r2SCAN run on Ge5La8Te [#82], (112)-oriented surface finished: surface energy = 0.90 J/m2
r²SCAN+rVV10 run on cobalt manganese selenide (CoMnSe2) [#115], temp. 300 K finished: frequency below which heat is carried in 100 nm grains (50%) = 50 cm-1, frequency below which heat is carried in 100 nm grains (90%) = 115 cm-1
r²SCAN+rVV10 run on calcium lanthanum arsenide (CaLa3As4) [#221] finished: interband ε2 (3 eV) = 5.7, interband ε2 (5 eV) = 8.2
HSE06+D3(BJ) run on TaNbCSe2, sheet (remark: doubtful) finished: density of states within about 0.2 eV of the Fermi level = 0.179 states/eV per atom
r²SCAN+rVV10 shifted to the HSE06 gap run on At2Gd2Ge [#166] finished: calculated onset above band gap = 0.29 eV, onset of direct absorption at 10 per μm = 0.90 eV, direct absorption at 589 nm = 23 per μm, efficiency of an ideal solar cell 0.5 μm thick by direct absorption = 13.3 %
r2SCAN run on intermetallic Y2Cu2Ga3 [#63] finished: plasma frequency = 3.36 eV, rms Fermi velocity = 3.84 ×10⁵ m/s, resistivity times mean free path = 18.4 ×10⁻¹⁶ Ω m², lowest plasma frequency = 3.12 eV, highest plasma frequency = 3.73 eV, resistivity times mean free path along best axis = 15.5 ×10⁻¹⁶ Ω m²
r2SCAN run on intermetallic Ba2PdZn3Ga4 [#115] finished: states at the Fermi level = 0.39 per eV per atom
optB88-vdW run on cesium antimony bromide [#164] finished: energy of formation = -1.26 eV/atom